DFT results

Task: estimate the r²SCAN + SOC result for p-type carriers in Ga$_{8}$As$_{7}$N [F$\bar{4}$3m, no. 216] (remark: The undoped crystal's own electrons and holes change the coefficient by 10 μV/K or more up to 10²⁰ per cm³ at 300 K, up to 10²⁰ at 600 K and up to 10²⁰ at 900 K, and the second set's often at heavier doping and lower temperature too. Those values, of which some even have their sign reversed, hang on the overlap, and on giving electrons and holes the same relaxation time. r2SCAN can close a real gap. HSE06 gives these bands no gap).
Answer: Seebeck coefficient at 600 K (doping 1e+18 per cm³) -9 μV/K, Seebeck coefficient at 600 K (doping 1e+19 per cm³) -5 μV/K, Seebeck coefficient at 600 K (doping 1e+20 per cm³) 40 μV/K and Seebeck coefficient at 600 K (doping 1e+21 per cm³) 82 μV/K

Task: estimate the r²SCAN + SOC result for p-type carriers in cesium strontium fluoride [Pm$\bar{3}$m, no. 221].
Answer: Seebeck coefficient at 600 K (doping 1e+18 per cm³) 898 μV/K, Seebeck coefficient at 600 K (doping 1e+19 per cm³) 700 μV/K, Seebeck coefficient at 600 K (doping 1e+20 per cm³) 501 μV/K and Seebeck coefficient at 600 K (doping 1e+21 per cm³) 303 μV/K

Q: What does HSE06 hybrid DFT give for p-type carriers in erbium silver germanide ErAgGe [P$\bar{6}$2m, no. 189]?
A: The Seebeck coefficient at 600 K (doping 1e+18 per cm³) is -18 μV/K, the Seebeck coefficient at 600 K (doping 1e+19 per cm³) is -17 μV/K, the Seebeck coefficient at 600 K (doping 1e+20 per cm³) is -9 μV/K and the Seebeck coefficient at 600 K (doping 1e+21 per cm³) is 45 μV/K.

Task: estimate the r²SCAN + SOC result for p-type carriers in AgCuHgGeS$_{4}$ [I$\bar{4}$, no. 82] (remark: The undoped crystal's own electrons and holes change the coefficient by 10 μV/K or more up to 10¹⁸ per cm³ at 300 K, up to 10¹⁹ at 600 K and up to 10²⁰ at 900 K, and the second set's often at heavier doping and lower temperature too. Those values, of which some even have their sign reversed, hang on the gap, and on giving electrons and holes the same relaxation time. r2SCAN usually makes a gap too narrow. HSE06 gives these bands a gap of 1.03 eV).
Answer: Seebeck coefficient at 600 K (doping 1e+18 per cm³) -120 μV/K, Seebeck coefficient at 600 K (doping 1e+19 per cm³) 338 μV/K, Seebeck coefficient at 600 K (doping 1e+20 per cm³) 311 μV/K and Seebeck coefficient at 600 K (doping 1e+21 per cm³) 146 μV/K

Task: estimate the r²SCAN + SOC result for p-type carriers in ScSiSe$_{3}$ [R$\bar{3}$, no. 148] (remark: The undoped crystal's own electrons and holes change the coefficient by 10 μV/K or more up to 10¹⁸ per cm³ at 900 K, and the second set's often at heavier doping and lower temperature too. Those values hang on the gap, and on giving electrons and holes the same relaxation time. r2SCAN usually makes a gap too narrow. HSE06 gives these bands a gap of 2.02 eV).
Answer: Seebeck coefficient at 600 K (doping 1e+18 per cm³) 766 μV/K, Seebeck coefficient at 600 K (doping 1e+19 per cm³) 568 μV/K, Seebeck coefficient at 600 K (doping 1e+20 per cm³) 370 μV/K and Seebeck coefficient at 600 K (doping 1e+21 per cm³) 172 μV/K

Task: estimate the r²SCAN + SOC result for CB electrons in lanthanum palladium arsenide LaPdAs [P6$_{3}$/mmc, no. 194] (remark: The undoped crystal's own electrons and holes change the coefficient by 10 μV/K or more up to 10²¹ per cm³ at 300 K, up to 10²¹ at 600 K and up to 10²¹ at 900 K, and the second set's often at heavier doping and lower temperature too. Those values, of which some even have their sign reversed, hang on the overlap, and on giving electrons and holes the same relaxation time. r2SCAN can close a real gap. HSE06 gives these bands no gap).
Answer: Seebeck coefficient at 600 K (doping 1e+18 per cm³) -1 μV/K, Seebeck coefficient at 600 K (doping 1e+19 per cm³) -2 μV/K, Seebeck coefficient at 600 K (doping 1e+20 per cm³) -13 μV/K and Seebeck coefficient at 600 K (doping 1e+21 per cm³) -75 μV/K

Task: estimate the HSE06 + SOC result for p-type carriers in CaZnSn intermetallic [P6$_{3}$/mmc, no. 194].
Answer: Seebeck coefficient at 600 K (doping 1e+18 per cm³) -55 μV/K, Seebeck coefficient at 600 K (doping 1e+19 per cm³) -53 μV/K, Seebeck coefficient at 600 K (doping 1e+20 per cm³) -33 μV/K and Seebeck coefficient at 600 K (doping 1e+21 per cm³) 46 μV/K

Q: What does HSE06 + SOC give for CB electrons in low-temperature monoclinic barium bismuthate [P2$_{1}$/c, no. 14]?
A: The Seebeck coefficient at 600 K (doping 1e+18 per cm³) is -438 μV/K, the Seebeck coefficient at 600 K (doping 1e+19 per cm³) is -281 μV/K and the Seebeck coefficient at 600 K (doping 1e+20 per cm³) is -136 μV/K.

Task: estimate the r²SCAN + SOC result for CB electrons in Ag$_{6}$SeSF$_{2}$ [P1, no. 1] (remark: The undoped crystal's own electrons and holes change the coefficient by 10 μV/K or more up to 10¹⁸ per cm³ at 900 K, and the second set's often at heavier doping and lower temperature too. Those values hang on the gap, and on giving electrons and holes the same relaxation time. r2SCAN usually makes a gap too narrow. HSE06 gives these bands a gap of 1.28 eV).
Answer: Seebeck coefficient at 600 K (doping 1e+18 per cm³) -480 μV/K, Seebeck coefficient at 600 K (doping 1e+19 per cm³) -289 μV/K and Seebeck coefficient at 600 K (doping 1e+20 per cm³) -126 μV/K

Task: estimate the HSE06 + SOC result for electrons in La3Mg2Sb3O14 [R-3m].
Answer: Seebeck coefficient at 600 K (doping 1e+18 per cm³) -468 μV/K, Seebeck coefficient at 600 K (doping 1e+19 per cm³) -274 μV/K and Seebeck coefficient at 600 K (doping 1e+20 per cm³) -107 μV/K

Q: What does HSE06 + SOC give for CB electrons in strontium rhodium tantalum oxide Sr$_{2}$RhTaO$_{6}$ [I4/m, no. 87]?
A: The Seebeck coefficient at 600 K (doping 1e+18 per cm³) is -623 μV/K, the Seebeck coefficient at 600 K (doping 1e+19 per cm³) is -424 μV/K, the Seebeck coefficient at 600 K (doping 1e+20 per cm³) is -230 μV/K and the Seebeck coefficient at 600 K (doping 1e+21 per cm³) is -89 μV/K.

Q: What does r²SCAN + SOC give for p-type carriers in sodium bismuth oxide Na$_{3}$BiO$_{4}$ [P2/c, no. 13] (remark: The holes are so heavy that they may hop rather than move in bands, which the calculation assumes)?
A: The Seebeck coefficient at 600 K (doping 1e+18 per cm³) is 830 μV/K, the Seebeck coefficient at 600 K (doping 1e+19 per cm³) is 632 μV/K, the Seebeck coefficient at 600 K (doping 1e+20 per cm³) is 433 μV/K and the Seebeck coefficient at 600 K (doping 1e+21 per cm³) is 236 μV/K.

Task: estimate the HSE06 + SOC result for electrons in BaRh2Ge2 [I4/mmm].
Answer: Seebeck coefficient at 600 K (doping 1e+18 per cm³) 2 μV/K, Seebeck coefficient at 600 K (doping 1e+19 per cm³) 2 μV/K, Seebeck coefficient at 600 K (doping 1e+20 per cm³) 2 μV/K and Seebeck coefficient at 600 K (doping 1e+21 per cm³) -2 μV/K

Q: What does r²SCAN + SOC give for CB electrons in cubic perovskite rubidium calcium hydride?
A: The Seebeck coefficient at 600 K (doping 1e+18 per cm³) is -596 μV/K, the Seebeck coefficient at 600 K (doping 1e+19 per cm³) is -398 μV/K, the Seebeck coefficient at 600 K (doping 1e+20 per cm³) is -208 μV/K and the Seebeck coefficient at 600 K (doping 1e+21 per cm³) is -67 μV/K.

Q: What does r²SCAN + SOC give for CB electrons in chromyl fluoride [P2$_{1}$/c, no. 14] (remark: The electrons are so heavy that they may hop rather than move in bands, which the calculation assumes)?
A: The Seebeck coefficient at 600 K (doping 1e+18 per cm³) is -840 μV/K, the Seebeck coefficient at 600 K (doping 1e+19 per cm³) is -642 μV/K, the Seebeck coefficient at 600 K (doping 1e+20 per cm³) is -444 μV/K and the Seebeck coefficient at 600 K (doping 1e+21 per cm³) is -245 μV/K.

Task: estimate the HSE06 + SOC result for CB electrons in InP$_{4}$N$_{7}$ [Pmn2$_{1}$, no. 31].
Answer: Seebeck coefficient at 600 K (doping 1e+18 per cm³) -658 μV/K, Seebeck coefficient at 600 K (doping 1e+19 per cm³) -462 μV/K, Seebeck coefficient at 600 K (doping 1e+20 per cm³) -282 μV/K and Seebeck coefficient at 600 K (doping 1e+21 per cm³) -138 μV/K